DFT results

wurtzite GaN (space group P63mc, no. 186), nearest-neighbor Ca(Ga)–F(N) pair
functional: r2SCAN
lowest energy found relative to the nearest pair (charge +1, 3.23 Å apart): 0.99 eV
lowest energy found relative to the nearest pair (charge +1, 3.73 Å apart): 1.17 eV
lowest energy found relative to the nearest pair (charge +1, 3.74 Å apart): 1.20 eV
lowest energy found relative to the nearest pair (charge +1, 4.54 Å apart): 1.21 eV

diamond-cubic Ge (space group Fd-3m, no. 227), nearest-neighbor Al(Ge)–Sb(Ge) pair
functional: r2SCAN
lowest energy found relative to the nearest pair (charge 0, 4.01 Å apart): 0.18 eV
lowest energy found relative to the nearest pair (charge 0, 4.71 Å apart): 0.21 eV
lowest energy found relative to the nearest pair (charge 0, 5.68 Å apart): 0.24 eV

monoclinic ZrO2, nearest-neighbor Hf(Zr)–N(O) pair
functional: r2SCAN
lowest energy found relative to the nearest pair (charge -1, 3.88 Å apart): 0.00 eV
lowest energy found relative to the nearest pair (charge -1, 4.05 Å apart): 0.00 eV
lowest energy found relative to the nearest pair (charge -1, 4.27 Å apart): -0.01 eV
lowest energy found relative to the nearest pair (charge -1, 4.4 Å apart): -0.01 eV
lowest energy found relative to the nearest pair (charge -1, 4.47 Å apart): -0.01 eV
lowest energy found relative to the nearest pair (charge -1, 4.52 Å apart): -0.01 eV

2H-AlN, nearest-neighbor C(N)–v(Al) pair
functional: r2SCAN
remark: C_N–v_Al(-4) may not be converged; C_N–v_Al can rearrange into a lower defect
lowest energy found relative to the nearest pair (charge -4, 3.08 Å apart): -0.55 eV
lowest energy found relative to the nearest pair (charge -4, 3.64 Å apart): -0.78 eV
lowest energy found relative to the nearest pair (charge -4, 4.37 Å apart): -0.92 eV

2H-MoS2 (space group P63/mmc), Re on Mo's site next to a vacancy of S
functional: r2SCAN
lowest energy found relative to the nearest pair (charge +1, 3.98 Å apart): 0.08 eV
lowest energy found relative to the nearest pair (charge +1, 4.61 Å apart): 0.08 eV
lowest energy found relative to the nearest pair (charge +1, 5.08 Å apart): 0.07 eV

4H-SiC (space group P63mc, no. 186), nearest-neighbor B(Si)–S(C) pair
functional: r2SCAN
lowest energy found relative to the nearest pair (charge +1, 3.61 Å apart): 1.41 eV